Calculated properties

According to r2SCAN, orthorhombic WRuO5 [Amm2, orthorhombic] (+2.25% (010) biaxial strain) has a distance from Ru to its farthest first-shell neighbor of 2.130 Å and a lattice strain Δd/d0 of the (010) planes of -0.993 %.